First-principles data

At the r2SCAN+rVV10 level, Y4CuTe3 (Cmmm) shows a net magnetic moment of 0.00 μB per formula unit.
According to PBE, AgCrHfS4 (P2/m) (remark: other calculations of this phase find no net moment) has a net moment per formula unit of 3.00 μB.
According to r²SCAN, MnPd2 (Pnma) has a total spin moment of 0.00 μB/formula unit.
At the r2SCAN+U level, Mg2FeF6 (P42/mnm) shows a net magnetic moment of 4.00 μB per formula unit.
At the r²SCAN level, tetragonal Mn2B (I4/mcm) shows a net moment of 0.07 μB/formula unit.
At the r2SCAN+U level, Sr2CuPdO4 (P4/mmm) shows a magnetic moment of 0.00 μB/formula unit.
At the r²SCAN level, Sr7CaIr2O12 (R32) shows a total spin moment of 2.00 μB/formula unit.
According to r²SCAN, SrFeHf2N4 (Cmcm) has a total spin moment of 0.00 μB/formula unit.
At the vdW-DF-cx level, Ge2Se3 (R-3m) shows a magnetic moment of 0.00 μB per formula unit.
According to r²SCAN, AcTiO3 (Pm-3m) has a total magnetic moment of 0.00 μB/formula unit.
At the LDA level, CeCo2Al3 (P6/mmm) shows a magnetic moment of 0.00 μB per formula unit.
According to r2SCAN+rVV10, Zn5Ga10Se12S8 (I-4) has a magnetic moment of 0.00 μB/formula unit.
At the r²SCAN level, Zr2Ni3Si (P63/mmc) shows a net magnetic moment of 0.00 μB per formula unit.
According to r²SCAN, LaThN2 (I41/amd) has a total spin moment of 0.00 μB per formula unit.
According to vdW-DF-cx, ZrAsTe (Immm) has a magnetic moment of 0.00 μB per formula unit.
According to LDA, Mg2V2I3Br5 (Cm) (remark: not the ground state) has a total magnetic moment of 6.0 μB per formula unit.